[MACE-MPA-0 (machine-learned potential)] strontium metatantalate in P4/mmm: lowest optical phonon frequency at Γ (imaginary shown as negative) = 59.13 cm^-1
[r2SCAN meta-GGA] Li₃Rh₂PuS₆ in C2/m: conduction-band density-of-states effective mass = 3.1 mₑ, NC (300 K) = 1.3e+20 per cm³, E(next same-spin CB) − E(lowest CB) = 0.00 eV, hole effective mass mp* = 6.1 mₑ, density-of-states mass md* for holes = 7.3 mₑ, VB effective density of states at room temperature = 4.9e+20 per cm³
[r2SCAN+rVV10] KAgIn₂S₄ in I4̄2m: mass density = 3.89 g/cc, formation energy with respect to competing phases = 113 meV per atom, E_coh = 3.45 eV per atom
[HSE06 hybrid DFT] RbCoIrCl6 in C2: theoretical minimum direct band gap = 3.56 eV, theoretical band gap with SOC = 3.32 eV
[r2SCAN+rVV10] C₁₄H₁₂O₄S in Cc: number of electrons in occupied 2p states per C atom = 2.8, occupied C 2p band center relative to the valence band maximum = -4.61 eV, number of electrons in occupied 1s states per H atom = 0.7, occupied H 1s band center relative to the valence band maximum = -5.18 eV, number of electrons in occupied 2p states per O atom = 4.6, occupied O 2p band center relative to the valence band maximum = -3.69 eV
[r2SCAN meta-GGA] Y₄Hg₃F₁₈ in I4̄3m: mass density = 6.95 g/cc, formation energy with respect to competing phases = 52 meV per atom, E_coh = 4.75 eV per atom
[DD-RSH-CAM] MgZn₅O₆ in P31m: theoretical electronic band gap = 4.59 eV
[r2SCAN meta-GGA] rutile-type iridium oxide, neutral O-site vacancy, O-rich conditions: defect formation enthalpy ΔHf = 3.74 eV
[r2SCAN meta-GGA] La₅Ni₂Ge in I4/mcm: number of electrons in occupied 4s states per Ge atom = 1.4, centroid of the occupied Ge 4s PDOS (EF = 0) = -8.00 eV, number of electrons in occupied 4p states per Ge atom = 3.0, centroid of the occupied Ge 4p PDOS (EF = 0) = -1.83 eV
[HSEsol] ilmenite-type nickel titanate: ion-clamped dielectric constant = 5.22
[r2SCAN meta-GGA] TmRuF7 in P21/m (remark: 4f levels left out): energy above the convex hull = 0.0 meV per atom, mass density = 5.26 g/cc, non-4f contribution to the total magnetic moment = 0.00 μB per formula unit
[r2SCAN meta-GGA] Sr3Pd4Si2 in C2/m: colour parameter L* = 78, CIELAB a* = 3, CIELAB b* (+ yellow, − blue) = 8, CIELAB chroma = 9
[r2SCAN meta-GGA] LaMn₄Sb₁₂ in Im3̄: number of electrons in occupied 5d states per La atom = 2.1, centroid of the occupied La 5d PDOS (EF = 0) = -2.88 eV, number of electrons in occupied 4f states per La atom = 0.2, centroid of the occupied La 4f PDOS (EF = 0) = -1.59 eV, number of electrons in occupied 3d states per Mn atom = 5.6, centroid of the occupied Mn 3d PDOS (EF = 0) = -3.26 eV
[r2SCAN + spin-orbit coupling] potassium dihydrogen phosphate in P1̄, free carriers (electrons): Seebeck coefficient S at T = 900 K and doping concentration 1e+18 cm⁻³ = -553 μV K⁻¹, Seebeck coefficient S at T = 900 K and doping concentration 1e+19 cm⁻³ = -356 μV K⁻¹, Seebeck coefficient S at T = 900 K and doping concentration 1e+20 cm⁻³ = -171 μV K⁻¹
[r2SCAN meta-GGA] Si₃₀BC₂₈N in P3: mass density = 3.21 g/cc, formation energy with respect to competing phases = 23 meV per atom, E_coh = 6.37 eV per atom
[r2SCAN+rVV10] Eu₃US₆ in R3̄: plasma frequency = 0.26 eV, RMS Fermi velocity = 0.21 ×10⁵ m/s, figure of merit ρ0λ = 173 ×10⁻¹⁶ Ω m², minimum plasma energy ħω_p = 0.24 eV, max. plasma freq. = 0.29 eV, ρλ product along the best axis = 139 ×10⁻¹⁶ Ω m²
[DFT (PBEsol)] RuPtNi₂ in P4/mmm, (110) face, 5.6 Å slab: specific surface energy = 2.73 J/m²
[r2SCAN+rVV10] Cs₃BaSr₂Cl₉ in P3̄m1: me* (∥ ab) = 0.48 mₑ, effective mass of electrons along the crystallographic c axis = 0.45 mₑ
[OFR2] L12 TiPd₃ in Pm3̄m: near-Fermi-level density of states (DOS, window half-width ≈ 0.4 eV) = 0.800 states/eV per atom
[rev-vdW-DF2] antiperovskite Ca3SnO in Pm-3m: theoretical electronic band gap = 0.00 eV
[r2SCAN meta-GGA] CaYCuS3 in Cmcm: dimensionless Fröhlich coupling strength for electrons = 1.75, Eb (electron polaron) = 64 meV, electron polaron mass = 1.1 mₑ, hole polaron coupling constant (Froehlich alpha) = 2.03, polaron binding energy for holes = 75 meV, hole effective mass including the polaron correction = 1.7 mₑ
[PET-OMat-S (machine-learned potential)] B20 cobalt monosilicide: lowest optical phonon frequency at Γ (imaginary shown as negative) = 180.3 cm^-1
[r2SCAN meta-GGA] SrNbVO₆ in P3: 11 component of the elastic stiffness tensor in Voigt notation = 208 GPa, 12 component of the elastic stiffness tensor in Voigt notation = 97.4 GPa, 13 component of the elastic stiffness tensor in Voigt notation = 52.6 GPa, 33 component of the elastic stiffness tensor in Voigt notation = 105 GPa, 44 component of the elastic stiffness tensor in Voigt notation = 40.2 GPa, 14 component of the elastic stiffness tensor in Voigt notation = -7.4 GPa
[r2SCAN+rVV10] Rh(111)/ZrO₂(111) (baddeleyite structure) interface (remark: this method failed a lab check: a work of adhesion's change between two substrates): work of separation W_sep = 1.47 J/m², metal–substrate work of adhesion Wa (not exceeding 2σ_metal) = 1.47 J/m², angle of contact = 117 deg